Computed values

When K2LaReO6 in Fm-3m, no. 225 is calculated with DFT-r2SCAN, the ΔE_hull is 35 meV atom⁻¹, the cohesive energy (E_coh) is 5.42 eV/atom, the density ρ is 5.36 g/cm3 and the formation energy with SOC is -2.394 eV/atom.
When WSi2P4 in P2_1/m, no. 11 is calculated with DFT-r2SCAN, the heat of formation is -0.24 eV/atom.
We ran r2SCAN+U on KSrMoF6 in P-31c, no. 163 and found that its principal component of the electric field gradient at the fluorine site is 7.00 ×10²¹ V/m² and its EFG asymmetry (F) is 0.20.
We ran DFT-r2SCAN on Rb2VTe2S in P-1, no. 2 and found that its r2SCAN gap without SOC is 0.86 eV.
When La3CuO6 in P2/m, no. 10 is calculated with DFT-HSE06, the theoretical smallest direct gap is 2.667 eV.
When ordered GeSe0.75S0.25 in Pm, no. 6 is calculated with r2SCAN+rVV10, the volume is 23.0 Å³/atom.
When the (11-20) surface of CaY2ZrO6 in R3, no. 146 (terminated by O over O and O, from the bulk band edges) is calculated with DFT-r2SCAN, the surface electron affinity is 1.41 eV.
When Pnnm In4Te3(010) on F-43m BN(110) is calculated with r2SCAN+rVV10 with HSE06 band edges, the valence band offset of the film with respect to the substrate is 3.53 eV and the conduction band offset of the film with respect to the substrate is -1.80 eV.
When C18H14N8 in P-1, no. 2 is calculated with r2SCAN+rVV10, the heat of formation is 0.11 eV/atom.
We ran DFT-r2SCAN on TaRu3 in Pnma, no. 62 and found that its width of the energy range where the principal components of Re ε differ in sign is 0.00 eV and its mean ε2 over 800–2500 nm (interband only, no Drude term) is 81.
When CaFeCoP2 in I-4m2, no. 119 is calculated with DFT-PBEsol, the lowest optical-branch frequency at the BZ center (negative for an imaginary mode) is 211.7 cm^-1.
When O substituting for N in cubic BN is calculated with DFT-HSE06 (remark: shallow levels aren't counted), the maximum stable defect charge q is 1 e and the lower limit of the stable charge-state range is -1 e.
We ran DFT-r2SCAN on the (11-23) surface of Pt2Sb3 in R-3, no. 148 (remark: perhaps lowered by a distortion) and found that its E_surf is 0.72 J/m².
When tetragonal copper nitroprusside (FeCuC5N6O) (+0.8% biaxial strain in the (110) plane) is calculated with DFT-r2SCAN, the maximum site-projected spin moment is 0.706 μ_B, the total energy per atom referenced to zero strain is 0.411 meV atom⁻¹ and the half-trace of the in-plane stress tensor (compression negative) is 0.719 GPa.
When the (100) surface of YIrZn in Cmcm, no. 63 (8.3 Å film) is calculated with DFT-r2SCAN, the average nearest-neighbor distance is 2.582 Å, the vertical distance between the film's topmost and bottommost nuclei is 6.406 Å and the shortest nearest-neighbor distance is 2.525 Å.
When Sr3Fe2SnO9 in P-3m1, no. 164 is calculated with r2SCAN+U, the theoretical band gap Eg of the nonmetallic spin channel is 1.80 eV.
When RbTlCuCl5 in C2/c, no. 15 is calculated with r2SCAN+U+rVV10, the ΔE_hull is 49 meV atom⁻¹, the density ρ is 3.96 g/cm3 and the formation energy with SOC is -1.181 eV/atom.
We ran evGW0@PBEsol on YOBr in P4/nmm, no. 129 (on the lattice of LaOBr) and found that its theoretical bandgap is 5.74 eV.
We ran HSE06 + spin-orbit coupling on SiGe (Ge content 87.5%)/AlGaAs (Al content 43.75%), pseudomorphic on GaAs(110) (remark: this method failed a lab check: barrier for electrons) and found that its conduction band offset of the second layer with respect to the first layer is 0.360 eV.
When Sr2Si5N8 in Pmn2_1, no. 31 is calculated with DFT-r2SCAN, the upper bound on the polarization switching barrier is 279 meV atom⁻¹, the upper bound on the polar well depth is 235 meV atom⁻¹, the ideal polarisation reversal field (upper limit) is 112 MV/cm and the energy of the nonpolar reference structure relative to the polar phase is 279 meV atom⁻¹.
When Sm2MnTiO6 in P21/c (at 300 K) is calculated with r2SCAN+U, the frequency at which the normalised accumulated lattice thermal conductivity reaches 50% is 53 cm^-1 and the frequency at which the normalised accumulated lattice thermal conductivity reaches 90% is 181 cm^-1.
When MoPt2-type VPt2 in Immm, no. 71 is calculated with DFT-HSE06, the lowest optical-branch frequency at the BZ center (negative for an imaginary mode) is 110.4 cm^-1.
When YbCu2 in P6_3/mmc, no. 194 is calculated with DFT-r2SCAN, the plasma frequency is 2.51 eV, the Fermi velocity vF (rms) is 2.63 ×10⁵ m/s, the resistivity–mean free path product (ρλ) is 23.8 ×10⁻¹⁶ Ω m², the smallest principal plasma frequency is 2.27 eV, the plasma frequency along the direction where it is highest is 2.93 eV and the best-axis ρλ is 18.6 ×10⁻¹⁶ Ω m².
When PtZn3 in I4/mmm is calculated with r2SCAN+SOC, the average DOS within approximately ±0.4 eV of the Fermi level is 0.217 states/eV per atom.